Calculated properties

Q: What does r2SCAN give for Zr2CoPdCu2In2 (P-4m2)?
A: The highest spin moment in any atom-centred sphere is 1.66 Bohr magnetons.

Task: estimate the r2SCAN+U result for perovskite F3NaV.
Answer: formation energy relative to the convex hull 0.0 meV per atom and crystallographic density Dx 3.57 g/cm³

Task: estimate the r2SCAN+rVV10 result for Ni3B(010) grown on Sb(0001).
Answer: work of separation 2.82 J/m², shortest nearest-neighbor distance across the interface 2.46 Å and ΔΦ (Ni3B relative to Sb) 0.703 eV

Task: estimate the HSE06 result for holes in rock-salt PTb.
Answer: Seebeck coefficient (1e+18 cm⁻³ doping, 300 K) -5 μV/K, Seebeck coefficient (1e+19 cm⁻³ doping, 300 K) -5 μV/K, Seebeck coefficient (1e+20 cm⁻³ doping, 300 K) -4 μV/K and Seebeck coefficient (1e+21 cm⁻³ doping, 300 K) 17 μV/K

Q: What does rev-vdW-DF2 give for CdSbO2F (P21/m)?
A: The atomic volume is 15.7 Å³ per atom.

Q: What does HSE06 give for O4V2Zn (I4_1/a)?
A: The ε∞ is 4.55, the RI is 2.13, the optical anisotropy Δn is 0.057, the below-bandgap Fresnel reflectance is 0.131 and the electronic polarizability is 9.62 Å³ per formula unit.

Q: What does SCAN+rVV10 give for a neutral F_{i} center in In2N4ScY (I4/mmm) (32-atom cell)?
A: The theoretical largest energy gap near the Fermi level is 0.220 eV and the theoretical energy gap between occupied and unoccupied states is 0.000 eV.

Q: What does r2SCAN give for PbSiGe6 (I-4) (+1% biaxial strain in the (001) plane)?
A: The min. optical phonon freq. at Γ (imag. as negative) is 64.40 cm⁻¹.

Q: What does r2SCAN give for Ba2Au3Al (Pmm2)?
A: The Re εr at 633 nm wavelength is -5.0 and the imaginary dielectric function ε2(633 nm) is 9.4.

Task: estimate the r2SCAN with HSE06 band edges result for a Zr_{Y} center in AlF6Y (Fm-3m).
Answer: (+/0) level relative to the valence band maximum 7.25 eV, donor ionization energy (+/0) 2.31 eV, acceptor ionization energy (0/−) 9.25 eV and (0/−) level's depth below the conduction band minimum 0.31 eV

Task: estimate the PBEsol result for CGaZr2 (R-3m).
Answer: ΔHf -0.80 eV per atom

Task: estimate the r2SCAN with spin–orbit coupling result for holes in AgCu2AsS4 (I-42m) (remark: The undoped crystal's own electrons and holes change the coefficient by 10 μV/K or more up to 10¹⁹ per cm³ at 600 K and up to 10²⁰ at 900 K, and the second set's often at heavier doping and lower temperature too. Those values hang on the gap, and on giving electrons and holes the same relaxation time. r2SCAN usually makes a gap too narrow. HSE06 gives these bands a gap of 1.21 eV).
Answer: Seebeck coefficient (1e+18 cm⁻³ doping, 300 K) 498 μV/K, Seebeck coefficient (1e+19 cm⁻³ doping, 300 K) 314 μV/K, Seebeck coefficient (1e+20 cm⁻³ doping, 300 K) 172 μV/K and Seebeck coefficient (1e+21 cm⁻³ doping, 300 K) 75 μV/K

Q: What does r2SCAN give for the Ge2Ir2Sr(001) surface (I4/mmm) (terminated by half a plane of Sr over Ge)?
A: The electron work function is 1.66 eV.

Task: estimate the r2SCAN with HSE06 band edges result for a Ti_{In} center in GaInO4Zn (R3m) (in the growth that favours it most) (remark: further charges may be stable).
Answer: charge-state +1 formation energy (EF at the VB maximum) -2.21 eV and charge-state 0 formation energy (EF at the VB maximum) 0.59 eV

Q: What does r2SCAN give for Be2InZr2 (P4/mbm)?
A: The total magnetic moment per atom is 0.00 μB/atom.

Task: estimate the PBEsol+DMFT result for BaCoIn3 (Pm-3m).
Answer: largest persistent d-electron local moment in the paramagnet 0.183 Bohr magnetons, largest instantaneous d-shell moment m_inst 1.388 Bohr magnetons and quasiparticle mass enhancement 1/Z 1.223

Q: What does r2SCAN give for Al2AuLa2 (C2/m)?
A: The CIELAB lightness L* is 79, the CIE 1976 a* coordinate is 1, the CIELAB b* (+ yellow, − blue) is 0.00 and the chroma C* is 1.

Q: What does r2SCAN give for AsN2STi4 (P-6m2)?
A: The bulk modulus K is 192 GPa.

Task: estimate the HISS result for the MgO6Si2Sn(001) surface (C2/c) (5.1 Å film).
Answer: E_vac − E_VBM 7.84 eV

Task: estimate the HSE06 result for an O_{i} center in Mg6O8Ti (Fm-3m).
Answer: (3+/2+) level relative to the valence band maximum 0.38 eV, (3+/2+) level's depth below the conduction band minimum 5.09 eV, (2+/+) level relative to the valence band maximum 0.89 eV, (2+/+) level's depth below the conduction band minimum 4.58 eV, (+/0) level relative to the valence band maximum 1.22 eV and donor ionization energy (+/0) 4.25 eV

Q: What does r2SCAN with spin–orbit coupling give for holes in Ag5AsSe4 (P1) (remark: The undoped crystal's own electrons and holes change the coefficient by 10 μV/K or more up to 10¹⁸ per cm³ at 900 K, and the second set's often at heavier doping and lower temperature too. Those values hang on the gap, and on giving electrons and holes the same relaxation time. r2SCAN usually makes a gap too narrow. HSE06 gives these bands a gap of 1.52 eV)?
A: The Seebeck coefficient (1e+18 cm⁻³ doping, 300 K) is 539 μV/K, the Seebeck coefficient (1e+19 cm⁻³ doping, 300 K) is 343 μV/K, the Seebeck coefficient (1e+20 cm⁻³ doping, 300 K) is 161 μV/K and the Seebeck coefficient (1e+21 cm⁻³ doping, 300 K) is 37 μV/K.

Task: estimate the AM05 result for Zr2CoRh (P4/mmm).
Answer: ΔHf -0.51 eV per atom

Task: estimate the r2SCAN result for CaCu2Pt3 (P6/mmm).
Answer: stiffness coefficient c11 254 GPa, stiffness coefficient c12 112 GPa, stiffness coefficient c13 100 GPa, stiffness coefficient c33 275 GPa and stiffness coefficient c44 58.1 GPa

Q: What does r2SCAN give for Cl3F3K2Zr (P-3)?
A: The bulk modulus K is 14 GPa.